Ag2MgTiS4 (I-4) by DFT (r2SCAN) => elastic constant (C11) 73.9 GPa, elastic constant (C12) 54.0 GPa, elastic constant (C13) 54.3 GPa, elastic constant (C33) 69.9 GPa, elastic constant (C44) 15.2 GPa, elastic constant (C66) 16.9 GPa
Fe1 Ir1 Ni1 Ta1 (Pmmm, orthorhombic) by DFT (r2SCAN) => elastic constant (C11) 312 GPa, elastic constant (C12) 199 GPa, elastic constant (C13) 175 GPa, elastic constant (C22) 361 GPa, elastic constant (C23) 207 GPa, elastic constant (C33) 417 GPa
Cd₂Ru(CN)₆ (cadmium hexacyanoruthenate(II)) (P3̄1m, trigonal) by DFT (r2SCAN) => elastic constant (C11) 82.5 GPa, elastic constant (C12) 48.5 GPa, elastic constant (C13) 57.8 GPa, elastic constant (C33) 91.6 GPa, elastic constant (C44) 34.9 GPa, elastic constant (C15) -7.0 GPa
Co1 Ni1 P2 Zr4 (Pm, monoclinic) by DFT (r2SCAN) => elastic constant (C44) 108 GPa, elastic constant (C55) 86.9 GPa, elastic constant (C66) 102 GPa, elastic constant (C15) -2.2 GPa, elastic constant (C25) 6.0 GPa, elastic constant (C35) -12.0 GPa
Cr5 P3 Zr1 (P2₁/m, monoclinic) by DFT (r2SCAN) => elastic constant (C11) 239 GPa, elastic constant (C12) 87.4 GPa, elastic constant (C13) 58.8 GPa, elastic constant (C22) 228 GPa, elastic constant (C23) 86.9 GPa, elastic constant (C33) 303 GPa
Al5 Ba1 Pd1 Rh1 (Imm2, orthorhombic) by DFT (r2SCAN) => elastic constant (C11) 132 GPa, elastic constant (C12) 50.9 GPa, elastic constant (C13) 25.6 GPa, elastic constant (C22) 157 GPa, elastic constant (C23) 45.3 GPa, elastic constant (C33) 87.6 GPa
Al2 Sr2 Zn3 (C2/m, monoclinic) by DFT (r2SCAN) => elastic constant (C11) 81.9 GPa, elastic constant (C12) 34.1 GPa, elastic constant (C13) 14.4 GPa, elastic constant (C22) 86.8 GPa, elastic constant (C23) 38.1 GPa, elastic constant (C33) 80.5 GPa
BiBO3 (P21/c) by DFT (r2SCAN) => elastic constant (C44) 66.5 GPa, elastic constant (C55) 28.8 GPa, elastic constant (C66) 33.9 GPa, elastic constant (C15) -10.4 GPa, elastic constant (C25) -8.5 GPa, elastic constant (C35) -2.4 GPa
Hg1 Sc1 Y1 (P2₁/m, monoclinic) by DFT (r2SCAN) => elastic constant (C46) 1.2 GPa
Au4 In1 Y1 (Cmmm, orthorhombic) by DFT (r2SCAN) => elastic constant (C11) 173 GPa, elastic constant (C12) 94.8 GPa, elastic constant (C13) 56.1 GPa, elastic constant (C22) 164 GPa, elastic constant (C23) 100 GPa, elastic constant (C33) 171 GPa
Mg1 O6 Pb2 U1 (P2₁/c, monoclinic) by DFT (r2SCAN) => elastic constant (C11) 157 GPa, elastic constant (C12) 69.9 GPa, elastic constant (C13) 69.3 GPa, elastic constant (C22) 148 GPa, elastic constant (C23) 62.3 GPa, elastic constant (C33) 101 GPa
SrIn2Ga2 (I4/mmm) by DFT (r2SCAN) => elastic constant (C11) 70.6 GPa, elastic constant (C12) 45.4 GPa, elastic constant (C13) 28.4 GPa, elastic constant (C33) 100 GPa, elastic constant (C44) 29.0 GPa, elastic constant (C66) 24.9 GPa
Y7ScO12 (C2/c) by DFT (r2SCAN) => elastic constant (C44) 77.5 GPa, elastic constant (C55) 57.2 GPa, elastic constant (C66) 73.0 GPa, elastic constant (C15) -0.8 GPa, elastic constant (C25) 0.0 GPa, elastic constant (C35) 1.2 GPa
Mn1 N6 Zr5 (C2/m, monoclinic) by DFT (r2SCAN) => elastic constant (C11) 444 GPa, elastic constant (C12) 138 GPa, elastic constant (C13) 153 GPa, elastic constant (C22) 448 GPa, elastic constant (C23) 156 GPa, elastic constant (C33) 424 GPa
Bi4 Pd1 Pt2 (C2/m, monoclinic) by r2SCAN+rVV10 => elastic constant (C11) 125 GPa, elastic constant (C12) 63.8 GPa, elastic constant (C13) 53.3 GPa, elastic constant (C22) 126 GPa, elastic constant (C23) 69.3 GPa, elastic constant (C33) 106 GPa
Al2 Br7 K1 (P2₁/c, monoclinic) by r2SCAN+rVV10 => elastic constant (C11) 18.7 GPa, elastic constant (C12) 4.6 GPa, elastic constant (C13) 7.2 GPa, elastic constant (C22) 16.2 GPa, elastic constant (C23) 8.3 GPa, elastic constant (C33) 21.8 GPa